DFT results

cubic GaSb, sheared by +1.2% between the [001] and [110] axes | rev-vdW-DF2 | energy relative to the unstrained cell: 0.417 meV/atom | shear stress: 0.404 GPa
HfSn₂S₂Se₄ [Cm], [010] axis strained uniaxially by +2.4% | r2SCAN+D3(BJ) | energy relative to the unstrained cell: 4.801 meV/atom | uniaxial stress, positive in tension: 2.527 GPa
ordered Ga₀.₂Al₀.₈P [I4̄], (110) in-plane biaxial strain of -0.5% | PET-MAD-S 1.6 (machine-learned potential) | energy relative to the unstrained cell: 0.516 meV/atom | mean in-plane stress, positive in tension: -0.786 GPa
MgPbSSe [R3m], -2.4% uniaxial strain along [0001] | DFT-PBEsol | energy relative to the unstrained cell: 3.036 meV/atom | uniaxial stress, positive in tension: -1.700 GPa
chalcopyrite BeGeN₂, (001) in-plane biaxial strain of +1.6% | TM | energy relative to the unstrained cell: 4.111 meV/atom | mean in-plane stress, positive in tension: 4.705 GPa
Te [P3₁21], [0001] axis strained uniaxially by -0.5% | DFT-PBEsol (remark: doubtful: it relaxed to a cell whose proportions differ from the given one's by over 8%) | energy relative to the unstrained cell: 0.134 meV/atom | uniaxial stress, positive in tension: -0.268 GPa
Mg₂Ga₂S₅ [P3̄m1], +2% biaxial strain in (0001), no Poisson relaxation | BEEF-vdW | energy relative to the unstrained cell: 6.716 meV/atom | mean in-plane stress, positive in tension: 2.590 GPa
UH₂O₄ [Cmce], +3% biaxial strain in (100), no Poisson relaxation | SevenNet-l3i5 (machine-learned potential) | energy relative to the unstrained cell: 5.144 meV/atom | mean in-plane stress, positive in tension: 2.096 GPa
CsRbHCl [R3m], (0001) in-plane biaxial strain of -0.8% | MS-PBEl | energy relative to the unstrained cell: 0.332 meV/atom | mean in-plane stress, positive in tension: -0.148 GPa
Sn2TiO4 [P42/mbc], -3% uniaxial strain along [110] | PET-OMAD-S (machine-learned potential) | energy relative to the unstrained cell: 4.276 meV/atom | uniaxial stress, positive in tension: -3.052 GPa
wurtzite MgSe [P6₃mc], (101̄0) in-plane biaxial strain of -2.4% | SOGGA11 | energy relative to the unstrained cell: 5.192 meV/atom | mean in-plane stress, positive in tension: -1.161 GPa
BaPb3O4 [I4mm], -0.75% uniaxial strain along [100] | DFT-PBEsol | energy relative to the unstrained cell: 0.297 meV/atom | uniaxial stress, positive in tension: -0.619 GPa
ZnSiN2 [P3m1], +1.5% uniaxial strain along [11-20] | DFT-PBEsol | energy relative to the unstrained cell: 1.696 meV/atom | uniaxial stress, positive in tension: 3.777 GPa
ZrRuTe [F4̄3m], +2.4% uniaxial deformation along [111], cell otherwise fixed | WC | energy relative to the unstrained cell: 8.671 meV/atom | uniaxial stress, positive in tension: 5.289 GPa
inverse spinel Mg2TiO4 [Imma], +3% biaxial strain in the (001) plane, other dimensions held | rigid-ion Morse (force field) | energy relative to the unstrained cell: 18.75 meV/atom | mean in-plane stress, positive in tension: 8.446 GPa
TiO₂(B) [C2/m], sheared by +4.5% between the [001] and [010] axes | SevenNet-0 (machine-learned potential) | energy relative to the unstrained cell: 3.860 meV/atom | shear stress: 2.266 GPa
Ga8Se5S3 [P3m1], +2% biaxial strain in the (0001) plane | PET-MAD-S 1.6+D3(BJ) (machine-learned potential) | energy relative to the unstrained cell: 7.224 meV/atom | mean in-plane stress, positive in tension: 2.389 GPa
chalcopyrite CdGeAs₂, (110) in-plane biaxial strain of +0.75% | PET-OMat-S (machine-learned potential) | energy relative to the unstrained cell: 0.910 meV/atom | mean in-plane stress, positive in tension: 0.724 GPa
Hf₆RhPb₂ [P6̄2m], +2% uniaxial deformation along [0001], cell otherwise fixed | DFT (r2SCAN) (remark: doubtful) | energy relative to the unstrained cell: 4.016 meV/atom
Hf₂SnSe₆ [P3̄m1], (0001) in-plane biaxial strain of +1.5% | rVV10 | energy relative to the unstrained cell: 4.433 meV/atom | mean in-plane stress, positive in tension: 1.761 GPa
Cs2AuCl [Cmcm], +1.2% biaxial strain in the (001) plane | DFT-PBEsol | energy relative to the unstrained cell: 0.823 meV/atom | mean in-plane stress, positive in tension: 0.271 GPa
CsRbTl2Hg2S4 [P2], +1% biaxial strain in the (001) plane, other dimensions held | DFT-PBEsol | energy relative to the unstrained cell: 0.505 meV/atom | mean in-plane stress, positive in tension: 0.232 GPa
RbIBr2 [R-3m], +2.4% uniaxial strain along [0001], other dimensions held | MS1 | energy relative to the unstrained cell: 1.333 meV/atom | uniaxial stress, positive in tension: 0.353 GPa
C2Cl4N3P [Cmcm], +1.5% biaxial strain in the (010) plane | PET-OMat-S+D3(BJ) (machine-learned potential) | energy relative to the unstrained cell: 0.435 meV/atom | mean in-plane stress, positive in tension: 0.219 GPa
Tl4SnSe8 [R3m], -1.5% uniaxial strain along [0001] | DFT (r2SCAN) | energy relative to the unstrained cell: 1.055 meV/atom | uniaxial stress, positive in tension: -0.738 GPa
Au3Cu [Pm-3m], -2% biaxial strain in the (110) plane | hybrid DFT (HSE06) | energy relative to the unstrained cell: 6.623 meV/atom | mean in-plane stress, positive in tension: -3.425 GPa
RbInO₂ [R3̄m], [0001] axis strained uniaxially by +3% | BEEF-vdW | energy relative to the unstrained cell: 5.944 meV/atom | uniaxial stress, positive in tension: 4.044 GPa
CaBiS₂Br [C2/m], (010) in-plane biaxial strain of +1% | DFT (r2SCAN) | energy relative to the unstrained cell: 1.010 meV/atom | mean in-plane stress, positive in tension: 0.573 GPa
Rb2CdF4 [I4/mmm], +1.6% biaxial strain in the (001) plane | DFT (r2SCAN) | energy relative to the unstrained cell: 2.507 meV/atom | mean in-plane stress, positive in tension: 1.252 GPa
YbCo₂ [Fd3̄m], +3% biaxial strain in (001), no Poisson relaxation | DFT (LDA) (remark: doubtful) | energy relative to the unstrained cell: 19.94 meV/atom | mean in-plane stress, positive in tension: 7.625 GPa
ordered CuI₀.₇₅Cl₀.₂₅ [P4̄3m], (001) in-plane biaxial strain of -0.5% | PET-OMAD-S+D3(BJ) (machine-learned potential) | energy relative to the unstrained cell: 0.171 meV/atom | mean in-plane stress, positive in tension: -0.236 GPa
AlBAs2 [R3m], +2% biaxial strain in the (0001) plane, other dimensions held | DFT (LDA) | energy relative to the unstrained cell: 9.034 meV/atom | mean in-plane stress, positive in tension: 3.938 GPa